DFT results

LaHS2 [P21/m] by optB88-vdW (remark: doubtful) → direction-averaged hole mass m_h (harmonic mean) 0.764 m₀
AgCd2AlS4 [Aem2] by r2SCAN meta-GGA (remark: doubtful) → direction-averaged hole mass m_h (harmonic mean) 0.840 m₀
C4Se6 [P21/c, monoclinic], pressure: 1 GPa by r2SCAN+D3(BJ) (remark: doubtful) → direction-averaged hole mass m_h (harmonic mean) 1.468 m₀
Ga6PAs5 [C2], +2% uniaxial strain along [100] by DFT-LDA (remark: doubtful: the gap is so narrow that the bands may be inverted) → direction-averaged hole mass m_h (harmonic mean) 0.049 m₀
LiMoO4Rb [I-4, tetragonal] by r2SCAN meta-GGA (remark: doubtful) → direction-averaged hole mass m_h (harmonic mean) 5.015 m₀
GaLiPtZr [F-43m, cubic] by LAK → direction-averaged hole mass m_h (harmonic mean) 0.663 m₀
CaMgOS [P63mc] by r2SCAN meta-GGA → direction-averaged hole mass m_h (harmonic mean) 0.760 m₀
InOP [C2/m, monoclinic] by r2SCAN meta-GGA (remark: doubtful) → direction-averaged hole mass m_h (harmonic mean) 0.595 m₀
ordered Ba0.5Sr0.5La2CdO5 [I422, tetragonal] by TASK (remark: doubtful) → direction-averaged hole mass m_h (harmonic mean) 1.285 m₀
CsCl-type CsBr [Pm-3m] by GLLB-SC (remark: doubtful) → direction-averaged hole mass m_h (harmonic mean) 1.438 m₀
ordered W0.5Mo0.5Se0.25Te1.75 [P3m1, trigonal], [1-100] axis strained uniaxially by +1% by r2SCAN+rVV10 → direction-averaged hole mass m_h (harmonic mean) 1.387 m₀, energy difference ΔE with respect to the unstrained lattice 0.975 meV atom⁻¹, stress along the uniaxial loading direction (positive for tension) 1.283 GPa
AsCa4I2P [P2/m, monoclinic] by r2SCAN meta-GGA → direction-averaged hole mass m_h (harmonic mean) 0.723 m₀, polycrystalline shear modulus in the Voigt-Reuss-Hill approximation 22.55 GPa, Young's modulus (Voigt–Reuss–Hill average) 55.69 GPa, Poisson's ratio (Hill) 0.235, polycrystalline longitudinal sound velocity 4.279 km s⁻¹, polycrystalline shear wave velocity 2.519 km s⁻¹
CdKRbSe4Zn2 [Cm, monoclinic] by r2SCAN+D4 (remark: doubtful) → direction-averaged hole mass m_h (harmonic mean) 0.767 m₀
ScBiS3 [R3c], -1% biaxial strain in the (0001) plane by vdW-DF2 → direction-averaged hole mass m_h (harmonic mean) 1.022 m₀
ordered RbLi2P0.5Sb0.5 [Pmm2, orthorhombic] by DFT (PBEsol) (remark: doubtful) → direction-averaged hole mass m_h (harmonic mean) 0.360 m₀
wurtsalt ZnZrN2 [P3m1] by BLYP → direction-averaged hole mass m_h (harmonic mean) 0.482 m₀